LiSr2(CN2)Br3 (space group Fd-3m) by r²SCAN => vibrational Helmholtz energy A_vib at 50 K 55 meV/atom, vibrational Helmholtz energy A_vib at 100 K 50 meV/atom, vibrational Helmholtz energy A_vib at 200 K 29 meV/atom, vibrational Helmholtz energy A_vib at 298 K -2 meV/atom, vibrational Helmholtz energy A_vib at 600 K -134 meV/atom, vibrational Helmholtz energy A_vib at 1000 K -366 meV/atom
orthorhombic Mg1 O4 Rh1 Sc1 (space group Imma) by r²SCAN => vibrational Helmholtz energy A_vib at 50 K 72 meV/atom, vibrational Helmholtz energy A_vib at 100 K 71 meV/atom, vibrational Helmholtz energy A_vib at 200 K 65 meV/atom, vibrational Helmholtz energy A_vib at 298 K 52 meV/atom, vibrational Helmholtz energy A_vib at 600 K -22 meV/atom, vibrational Helmholtz energy A_vib at 1000 K -176 meV/atom
tetragonal In1 O4 P1 (space group I4_1/amd) by r²SCAN => vibrational Helmholtz energy A_vib at 50 K 88 meV/atom, vibrational Helmholtz energy A_vib at 100 K 87 meV/atom, vibrational Helmholtz energy A_vib at 200 K 79 meV/atom, vibrational Helmholtz energy A_vib at 298 K 65 meV/atom, vibrational Helmholtz energy A_vib at 600 K -9 meV/atom, vibrational Helmholtz energy A_vib at 1000 K -160 meV/atom
monoclinic O19 Sr8 V6 (space group C2) by r2SCAN+U => vibrational Helmholtz energy A_vib at 50 K 58 meV/atom, vibrational Helmholtz energy A_vib at 100 K 57 meV/atom, vibrational Helmholtz energy A_vib at 200 K 46 meV/atom, vibrational Helmholtz energy A_vib at 298 K 28 meV/atom, vibrational Helmholtz energy A_vib at 600 K -67 meV/atom, vibrational Helmholtz energy A_vib at 1000 K -249 meV/atom